B$_5$P$_3$As$_2$ in Imm2, no. 44 was studied in DFT-PBEsol, where its volume of the conventional unit cell (Z = 2) equals 247.0 Å³ and its volume per atom equals 12.35 Å³.
Within MACE-MPA-0 (machine-learned potential), ScNbSiGe in Pmc21 is found to have a volume of the conventional unit cell (8 atoms) of 136.4 Å³.
Within DFT-r2SCAN, TiIr$_3$Zn$_2$ in Cmmm, no. 65 is found to have a volume of the conventional unit cell (Z = 4) of 333.1 Å³ and a volume per atom of 13.88 Å³.
Ta$_4$Mo in R$\bar{3}$m, no. 166 was studied in DFT (LDA), where its volume of the conventional unit cell (hexagonal axes) equals 250.4 Å³ and its number of formula units Z equals 3.
Ti$_3$Mo$_2$Pt in P4/mmm, no. 123 was studied in DFT-HSE06, where its volume of the conventional unit cell (Z = 1) equals 93.04 Å³.
Within DFT-PBEsol, TiGeO4 in I-4m2 is found to have a volume of the conventional unit cell of 132.4 Å³, a number of atoms in the cell of 12 and a volume per atom of 11.04 Å³.
Nb$_3$AsP$_2$ in C2, no. 5 was studied in PET-OMAD-S (machine-learned potential), where its volume of the conventional unit cell equals 386.8 Å³ and its number of atoms in the cell equals 24.
ScOI in Pmmn was studied in r2SCAN+rVV10, where its volume of the conventional unit cell (Z = 2) equals 137.6 Å³ and its volume per atom equals 22.94 Å³.
Within PET-OMat-S (machine-learned potential), Tl$_2$ZnSnS$_4$ in C2, no. 5 is found to have a volume of the conventional unit cell of 449.7 Å³ and a number of atoms in the cell of 16.
Ti3Bi2 in R-3m was studied in DFT (LDA), where its volume of the conventional unit cell (hexagonal axes, 30 atoms) equals 603.4 Å³.
Within DFT-PBEsol, TiV$_2$MoN$_2$ in Imm2, no. 44 is found to have a volume of the conventional unit cell (Z = 2) of 132.8 Å³.
GaAl$_2$PAs$_2$ in P3m1, no. 156 was studied in SevenNet-l3i5 (machine-learned potential), where its volume of the conventional unit cell (Z = 1) equals 135.3 Å³.
Ti2Co2SbAs in P-4m2 was studied in r2SCAN+rVV10, where its volume of the conventional unit cell equals 92.63 Å³ and its number of formula units Z equals 1.
SrBiI in P4/nmm, no. 129 was studied in DFT-PBE, where its volume of the conventional unit cell equals 218.8 Å³ and its number of formula units Z equals 2.
Within DFT-r2SCAN, YNi$_3$B in Pm$\bar{3}$m, no. 221 is found to have a volume of the conventional unit cell (5 atoms) of 63.60 Å³ and a volume per atom of 12.72 Å³.
Gd3Ga5O12 in Ia-3d was studied in DFT-r2SCAN, where its volume of the conventional unit cell (160 atoms) equals 1896 Å³.